Calculated properties

At the r2SCAN+rVV10 level, GaLaS4Sr (P21/m) shows a theoretical lowest direct bandgap of 2.20 eV.

According to DFT-r2SCAN, Sr4Ti3IrO12 (P4/m) has a strontium phonon band centre of 126 cm-1, a titanium phonon band centre of 302 cm-1, an iridium phonon band centre of 202 cm-1 and an oxygen phonon band centre of 403 cm-1.

According to r2SCAN with HSE06 band edges, Li on Mg's site in Mg2CdZnO4 (I-42m) (in the growth that favours it most) (remark: further charges may be stable) has a charge-state +1 formation energy (E$_{F}$ at the VB maximum) of 1.59 eV, a charge-state 0 formation energy (E$_{F}$ at the VB maximum) of 1.48 eV and a charge-state -1 formation energy (E$_{F}$ at the VB maximum) of 2.53 eV.

According to DFT-r2SCAN, HgCd$_{4}$F$_{10}$ (R$\bar{3}$m, rhombohedral) has a convex hull distance ΔE$_{hull}$ of 2 meV per atom, a cohesive energy (E$_{coh}$) of 3.22 eV per atom, a calculated density of 7.01 g/cc and a DFT+SOC formation energy of -2.310 eV per atom.

According to r2SCAN+rVV10 with HSE06 band edges, F on Te's site in AgZnInTe3 (Cm) (site 2a at 0.49 0 0.25, in the growth that favours it most) has a formation energy (E$_{F}$ = E$_{g}$/2) of 1.69 eV.

According to DFT-r2SCAN, Ti$_{4}$WGa$_{3}$ (I4/mmm, tetragonal) has an ε$_{2}$^inter(0.5 eV) of 27, an ε$_{2}$^inter(0.75 eV) of 37, an ε$_{2}$^inter(1 eV) of 25, an ε$_{2}$^inter(1.25 eV) of 23, an ε$_{2}$^inter(1.5 eV) of 27 and an ε$_{2}$^inter(2 eV) of 28.

At the DFT-r2SCAN level, yttrium(III) fluoride (YF$_{3}$) (P6$_{3}$/m, hexagonal) shows an electron effective mass in the ab plane of 2.0 m₀ and an electron effective mass m$_{e}$* along the c direction of 2.2 m₀.

According to r2SCAN+rVV10, a film of TiN(100) [Fm$\bar{3}$m] on Cr$_{2}$AlC(0001) [P6$_{3}$/mmc], coincidence cell 2 has a separation work of 2.86 J m-2, a minimum interfacial distance of 2.05 Å and a ΔΦ (TiN relative to Cr$_{2}$AlC) of -1.93 eV.